First-principles data

SrYHg2 (space group Fm-3m) by DFT-r2SCAN => cell volume 445.4 Å³, number of atoms in the cell 16
rhombohedral SrAl₂As₂ (space group R3̄m) by SevenNet-l3i5 (machine-learned potential) => volume of the unit cell (hexagonal axes, 15 atoms) 382.4 Å³